DFT results

Formula; Symmetry; Case; Method; Remark; Computed bandgap energy [eV]; expt.
tetragonal B₂NP; I4̄2d; at 6 GPa; GFN1-xTB (tight binding); -; 2.90; -
Ru7Ir; Fmm2; -; GGA-PBEsol; -; 0.00; -
Sr5MgSe6; C2/m; -; HISS; -; 3.53; -
Cu2CrScO4; P2/m; on the lattice of Cu2CrGaO4; AM05; -; 1.37; -
Cr; Pm-3n; -; HISS; -; 0.00; Cr (bcc, Im-3m): band gap 0 eV (a metal, no gap)
monoclinic PbSn₃O₈; Pm; -; HSE; -; 1.90; -
monoclinic AlMnBr₅; C2/c; -; r²SCAN+U+rVV10; -; 3.61; -
rhombohedral LuLi₂O₆I; R3̄; at 8 GPa; LMBJ; -; 4.91; -
orthorhombic Nd₃CaO₄Se₂Br; Amm2; -; DD-r²SCANH; 4f levels left out; 3.01; -
tetragonal WNb₄; I4/m; +1.5% biaxial strain in the (001) plane; GGA-PBEsol; -; 0.00; -
NaGaSiF6; P312; -; HSE; -; 6.16; -
orthorhombic ordered In₀.₂₅Al₀.₇₅Sb; Amm2; -; HISS; -; 1.68; -